Simulation summary

With r2SCAN meta-GGA, we obtain for Gd₂Ni₁₂P₇ (P6̄) an energy above the convex hull of 0.0 meV/atom, an E_coh of 4.96 eV per atom, a total density of states (TDOS) at E_F of 0.47 per eV per atom, a bare electronic specific heat coefficient γ of 23.3 mJ/(mol K²) and a density ρ of 7.95 g/cm³.
Calculations on Sc₆Ge₂BiSe₃ (C2/m) with r2SCAN meta-GGA yield an energy above the convex hull of 35 meV/atom, an E_coh of 4.87 eV per atom, a total density of states (TDOS) at E_F of 0.23 per eV per atom, a bare electronic specific heat coefficient γ of 6.5 mJ/(mol K²), a density ρ of 5.44 g/cm³ and a ΔH_f (incl. SOC) of -1.380 eV per atom.
Calculations on Cr3CoIr4 (I4/mmm) with r2SCAN meta-GGA yield an energy above the convex hull of 16 meV/atom, an E_coh of 5.66 eV per atom, a total density of states (TDOS) at E_F of 0.72 per eV per atom, a bare electronic specific heat coefficient γ of 13.60 mJ/(mol K²), a density ρ of 15.37 g/cm³ and a ΔH_f (incl. SOC) of -0.205 eV per atom.
Calculations on PuPd5Al2 (I4/mmm) with r2SCAN meta-GGA yield an energy above the convex hull of 0.0 meV/atom, an E_coh of 4.72 eV per atom, a total density of states (TDOS) at E_F of 0.27 per eV per atom, a bare electronic specific heat coefficient γ of 5.04 mJ/(mol K²), a density ρ of 10.71 g/cm³ and a ΔH_f (incl. SOC) of -0.858 eV per atom.
With r2SCAN meta-GGA, we obtain for Hf₂Pt₃Ag (P4mm) an energy above the convex hull of 44 meV/atom, an E_coh of 6.39 eV per atom, a total density of states (TDOS) at E_F of 0.28 per eV per atom, a bare electronic specific heat coefficient γ of 3.96 mJ/(mol K²), a density ρ of 16.67 g/cm³ and a ΔH_f (incl. SOC) of -0.930 eV per atom.
Calculations on RbZnSbTe₃ (Cmcm) with r²SCAN+rVV10 yield an energy above the convex hull of 0.0 meV/atom, an E_coh of 2.73 eV per atom, a total density of states (TDOS) at E_F of 0.03 per eV per atom, a bare electronic specific heat coefficient γ of 0.42 mJ/(mol K²), a density ρ of 5.44 g/cm³ and a ΔH_f (incl. SOC) of -0.586 eV per atom.
Calculations on Ba₁₀Ge₇O₃ (P6̄m2) with r2SCAN meta-GGA yield an energy above the convex hull of 46 meV/atom, an E_coh of 4.09 eV per atom, a total density of states (TDOS) at E_F of 0.37 per eV per atom, a bare electronic specific heat coefficient γ of 17.4 mJ/(mol K²) and a density ρ of 5.21 g/cm³.
Calculations on CsZn₃F₉ (P6/mmm) with r2SCAN meta-GGA yield an energy above the convex hull of 21 meV/atom, an E_coh of 3.30 eV per atom, a total density of states (TDOS) at E_F of 0.36 per eV per atom, a bare electronic specific heat coefficient γ of 11.2 mJ/(mol K²) and a density ρ of 4.53 g/cm³.
With r2SCAN meta-GGA, we obtain for PdCuZnIn (F4̄3m) an energy above the convex hull of 94 meV/atom, an E_coh of 3.24 eV per atom, a total density of states (TDOS) at E_F of 0.26 per eV per atom, a bare electronic specific heat coefficient γ of 2.48 mJ/(mol K²) and a density ρ of 9.56 g/cm³.
Calculations on Au4In2Ga (Cmcm) with r2SCAN meta-GGA yield an energy above the convex hull of 100 meV/atom, an E_coh of 3.17 eV per atom, a total density of states (TDOS) at E_F of 0.33 per eV per atom, a bare electronic specific heat coefficient γ of 5.46 mJ/(mol K²), a density ρ of 11.62 g/cm³ and a ΔH_f (incl. SOC) of -0.133 eV per atom.
Calculations on LaMg₂In₂ (I4/mmm) with r2SCAN meta-GGA yield an energy above the convex hull of 0.0 meV/atom, an E_coh of 2.89 eV per atom, a total density of states (TDOS) at E_F of 0.31 per eV per atom, a bare electronic specific heat coefficient γ of 3.60 mJ/(mol K²) and a density ρ of 5.20 g/cm³.
Calculations on Zr4CuSnC2 (P-6m2) with r2SCAN meta-GGA yield an energy above the convex hull of 107 meV/atom, an E_coh of 6.31 eV per atom, a total density of states (TDOS) at E_F of 0.77 per eV per atom, a bare electronic specific heat coefficient γ of 14.56 mJ/(mol K²), a density ρ of 6.97 g/cm³ and a ΔH_f (incl. SOC) of -0.665 eV per atom.
With r2SCAN meta-GGA, we obtain for PuPdSn (P63/mmc) an energy above the convex hull of 40 meV/atom, an E_coh of 4.24 eV per atom, a total density of states (TDOS) at E_F of 0.59 per eV per atom, a bare electronic specific heat coefficient γ of 4.20 mJ/(mol K²), a density ρ of 12.13 g/cm³ and a ΔH_f (incl. SOC) of -0.692 eV per atom.
Calculations on Y₄HfP₅ (I4/mmm) with r2SCAN meta-GGA yield an energy above the convex hull of 35 meV/atom, an E_coh of 5.73 eV per atom, a total density of states (TDOS) at E_F of 0.18 per eV per atom, a bare electronic specific heat coefficient γ of 4.1 mJ/(mol K²), a density ρ of 5.27 g/cm³ and a ΔH_f (incl. SOC) of -1.749 eV per atom.
With r2SCAN meta-GGA, we obtain for YNiRhGa2 (I-4m2) an energy above the convex hull of 39 meV/atom, an E_coh of 4.70 eV per atom, a total density of states (TDOS) at E_F of 0.46 per eV per atom, a bare electronic specific heat coefficient γ of 5.40 mJ/(mol K²) and a density ρ of 7.69 g/cm³.
Calculations on Ti₄CuO₂ (Cmcm) with r2SCAN meta-GGA yield an energy above the convex hull of 50 meV/atom, an E_coh of 5.71 eV per atom, a total density of states (TDOS) at E_F of 0.55 per eV per atom, a bare electronic specific heat coefficient γ of 9.10 mJ/(mol K²) and a density ρ of 5.69 g/cm³.
Calculations on Zr3Ga5 (Cmcm) with r2SCAN meta-GGA yield an energy above the convex hull of 0.0 meV/atom, an E_coh of 4.58 eV per atom, a total density of states (TDOS) at E_F of 0.34 per eV per atom, a bare electronic specific heat coefficient γ of 6.48 mJ/(mol K²) and a density ρ of 7.28 g/cm³.
With r²SCAN+rVV10, we obtain for CrRhSe4 (C2/m) an energy above the convex hull of 102 meV/atom, an E_coh of 3.92 eV per atom, a total density of states (TDOS) at E_F of 0.58 per eV per atom, a bare electronic specific heat coefficient γ of 8.22 mJ/(mol K²) and a density ρ of 6.57 g/cm³.
Calculations on La₇Sn₃ (C2/m) with r2SCAN meta-GGA yield an energy above the convex hull of 35 meV/atom, an E_coh of 4.36 eV per atom, a total density of states (TDOS) at E_F of 1.05 per eV per atom, a bare electronic specific heat coefficient γ of 24.7 mJ/(mol K²), a density ρ of 6.81 g/cm³ and a ΔH_f (incl. SOC) of -0.632 eV per atom.
Calculations on VAu₈Al₂ (Cm) with r2SCAN meta-GGA yield an energy above the convex hull of 73 meV/atom, an E_coh of 3.72 eV per atom, a total density of states (TDOS) at E_F of 0.34 per eV per atom, a bare electronic specific heat coefficient γ of 8.9 mJ/(mol K²), a density ρ of 14.59 g/cm³ and a ΔH_f (incl. SOC) of -0.170 eV per atom.
Calculations on La₆RhTe₂ (P6̄2m) with r²SCAN+rVV10 yield an energy above the convex hull of 13 meV/atom, an E_coh of 5.04 eV per atom, a total density of states (TDOS) at E_F of 0.72 per eV per atom, a bare electronic specific heat coefficient γ of 15.39 mJ/(mol K²), a density ρ of 7.26 g/cm³ and a ΔH_f (incl. SOC) of -1.011 eV per atom.
Calculations on La₂Y₃Se₄ (Immm) with r²SCAN+rVV10 yield an energy above the convex hull of 96 meV/atom, an E_coh of 5.42 eV per atom, a total density of states (TDOS) at E_F of 0.58 per eV per atom, a bare electronic specific heat coefficient γ of 12.33 mJ/(mol K²) and a density ρ of 5.86 g/cm³.
Calculations on La₃IrGa₃Si₂ (P6̄2m) with r2SCAN meta-GGA yield an energy above the convex hull of 168 meV/atom, an E_coh of 4.84 eV per atom, a total density of states (TDOS) at E_F of 0.27 per eV per atom, a bare electronic specific heat coefficient γ of 5.67 mJ/(mol K²), a density ρ of 7.34 g/cm³ and a ΔH_f (incl. SOC) of -0.755 eV per atom.
With r2SCAN meta-GGA, we obtain for TiAgAu4 (Pmmm) an energy above the convex hull of 53 meV/atom, an E_coh of 3.77 eV per atom, a total density of states (TDOS) at E_F of 0.50 per eV per atom, a bare electronic specific heat coefficient γ of 7.08 mJ/(mol K²), a density ρ of 15.13 g/cm³ and a ΔH_f (incl. SOC) of -0.237 eV per atom.
Calculations on Sr₃Ag₂Sn₄ (C2/m) with r2SCAN meta-GGA yield an energy above the convex hull of 25 meV/atom, an E_coh of 3.25 eV per atom, a total density of states (TDOS) at E_F of 0.54 per eV per atom, a bare electronic specific heat coefficient γ of 11.52 mJ/(mol K²), a density ρ of 5.78 g/cm³ and a ΔH_f (incl. SOC) of -0.564 eV per atom.
With r2SCAN meta-GGA, we obtain for Sr₄GaSi₃ (Pmm2) an energy above the convex hull of 3 meV/atom, an E_coh of 3.55 eV per atom, a total density of states (TDOS) at E_F of 0.24 per eV per atom, a bare electronic specific heat coefficient γ of 4.64 mJ/(mol K²) and a density ρ of 3.66 g/cm³.
Calculations on PrCu₄Al₈ (I4/mmm) with r2SCAN meta-GGA yield an energy above the convex hull of 1 meV/atom, a total density of states (TDOS) at E_F of 0.24 per eV per atom, a bare electronic specific heat coefficient γ of 7.3 mJ/(mol K²) and a density ρ of 5.09 g/cm³.
With r2SCAN meta-GGA, we obtain for Zr₆PdIn (Pm3̄) an energy above the convex hull of 48 meV/atom, an E_coh of 5.36 eV per atom, a total density of states (TDOS) at E_F of 1.09 per eV per atom, a bare electronic specific heat coefficient γ of 20.48 mJ/(mol K²) and a density ρ of 7.46 g/cm³.
With r2SCAN meta-GGA, we obtain for Ti₄Ru₅Zn (P4/mmm) an energy above the convex hull of 2 meV/atom, an E_coh of 5.86 eV per atom, a total density of states (TDOS) at E_F of 0.42 per eV per atom, a bare electronic specific heat coefficient γ of 10.0 mJ/(mol K²) and a density ρ of 8.91 g/cm³.
Calculations on Tl₃MnSb₂Se₆ (C2/m) with r²SCAN+rVV10 yield an energy above the convex hull of 15 meV/atom, an E_coh of 3.16 eV per atom, a total density of states (TDOS) at E_F of 0.37 per eV per atom, a bare electronic specific heat coefficient γ of 10.4 mJ/(mol K²), a density ρ of 7.26 g/cm³ and a ΔH_f (incl. SOC) of -0.436 eV per atom.
Calculations on Y₃PtSn₃ (C2/m) with r2SCAN meta-GGA yield an energy above the convex hull of 27 meV/atom, an E_coh of 4.94 eV per atom, a total density of states (TDOS) at E_F of 0.53 per eV per atom, a bare electronic specific heat coefficient γ of 8.82 mJ/(mol K²), a density ρ of 7.71 g/cm³ and a ΔH_f (incl. SOC) of -0.962 eV per atom.
With r2SCAN meta-GGA, we obtain for GdZn₂ (Imma) an energy above the convex hull of 0.0 meV/atom, an E_coh of 2.73 eV per atom, a total density of states (TDOS) at E_F of 0.70 per eV per atom, a bare electronic specific heat coefficient γ of 4.98 mJ/(mol K²) and a density ρ of 7.93 g/cm³.